{"formula": "beta-Sn", "sg": "I41/amd", "case": "-2.4% biaxial strain in the (001) plane, other dimensions held", "xc": "DFT-PBEsol", "lowest q = 0 optical phonon frequency ν_opt (minus sign if imaginary) [cm-1]": 49.22}
{"formula": "PdAuInSb", "sg": "P3m1, No. 156", "xc": "PET-OMat-S (machine-learned potential)", "lowest q = 0 optical phonon frequency ν_opt (minus sign if imaginary) [cm-1]": 63.91}
{"formula": "hexagonal lanthanum(III) oxide", "sg": "P3̄m1, No. 164", "case": "biaxially strained by -1.2% in the (0001) plane", "xc": "DFT-PBEsol", "lowest q = 0 optical phonon frequency ν_opt (minus sign if imaginary) [cm-1]": 103.9, "directionally averaged lattice thermal conductivity κL at 300 K [W m-1 K-1]": 4.628, "lattice thermal conductivity perpendicular to the c axis at 300 K [W m-1 K-1]": 4.729, "phonon thermal conductivity along the c-axis at 300 K [W m-1 K-1]": 4.425, "average lattice thermal conductivity of the isotopically pure crystal at 300 K [W m-1 K-1]": 4.629}
{"formula": "TlV₂S₂", "sg": "I4/mmm, No. 139", "xc": "DFT-PBE", "lowest q = 0 optical phonon frequency ν_opt (minus sign if imaginary) [cm-1]": 34.58}
{"formula": "cubic aluminium phosphide", "case": "biaxially strained by +1.6% in the (110) plane", "xc": "DFT (LDA)", "lowest q = 0 optical phonon frequency ν_opt (minus sign if imaginary) [cm-1]": 428.0}
{"formula": "AlGaSb₂", "sg": "C222, No. 21", "xc": "DFT-PBEsol", "lowest q = 0 optical phonon frequency ν_opt (minus sign if imaginary) [cm-1]": 17.86}
{"formula": "CuIr", "sg": "P4/mmm, No. 123", "xc": "DFT-PBEsol", "lowest q = 0 optical phonon frequency ν_opt (minus sign if imaginary) [cm-1]": 175.4, "phonon resistivity ρph perpendicular to c at T = 300 K [μΩ cm]": 13.56, "phonon-induced electrical resistivity in the c direction at 300 K [μΩ cm]": 17.42, "electron-phonon mass enhancement parameter λ": 0.619, "electronic mean free path ℓ at 300 K [nm]": 3.587}
{"formula": "rock-salt lead(II) telluride", "sg": "Fm3̄m, No. 225", "case": "(001)-plane biaxial strain: +1.5%, cell clamped out of plane", "xc": "DFT-PBEsol", "lowest q = 0 optical phonon frequency ν_opt (minus sign if imaginary) [cm-1]": 20.25}
{"formula": "NbTiCN", "sg": "P4/mmm, No. 123", "xc": "MACE-MPA-0 (machine-learned potential)", "lowest q = 0 optical phonon frequency ν_opt (minus sign if imaginary) [cm-1]": 168.6}
{"formula": "HfNbSi", "sg": "P3m1", "xc": "DFT-PBEsol", "lowest q = 0 optical phonon frequency ν_opt (minus sign if imaginary) [cm-1]": 142.9, "phonon resistivity ρph perpendicular to c at T = 300 K [μΩ cm]": 24.26, "phonon-induced electrical resistivity in the c direction at 300 K [μΩ cm]": 45.31, "electron-phonon mass enhancement parameter λ": 0.473, "electronic mean free path ℓ at 300 K [nm]": 4.485}
{"formula": "AlNiCuTa", "sg": "P4mm, No. 99", "xc": "DFT-PBEsol", "lowest q = 0 optical phonon frequency ν_opt (minus sign if imaginary) [cm-1]": 137.8, "phonon resistivity ρph perpendicular to c at T = 300 K [μΩ cm]": 17.17, "phonon-induced electrical resistivity in the c direction at 300 K [μΩ cm]": 23.43, "electron-phonon mass enhancement parameter λ": 0.618, "electronic mean free path ℓ at 300 K [nm]": 5.342}
{"formula": "MgO", "sg": "Fm-3m", "case": "+1% biaxial strain in the (111) plane", "xc": "DFT-PBEsol", "lowest q = 0 optical phonon frequency ν_opt (minus sign if imaginary) [cm-1]": 376.8}